Simulation summary

According to DD-RSH-CAM, Ge replacing Al (Ge<sub>Al</sub>) in AlVO<sub>4</sub> [P2/c] (1 in every 4 substituted) has a calculated widest DOS gap near the Fermi level E<sub>F</sub> of 3.909 eV, a calculated energy gap between occupied and unoccupied states of 3.909 eV, a total magnetization of the cell of 1 μ_B and a maximum atom-resolved spin moment of 1.010 μ_B.
At the HSE06 hybrid DFT level, neutral antisite N on the Br sublattice (N<sub>Br</sub>) in Li<sub>5</sub>NBr<sub>2</sub> [Immm] (40-atom simulation cell) (remark: doubtful) shows a calculated widest DOS gap near the Fermi level E<sub>F</sub> of 1.409 eV.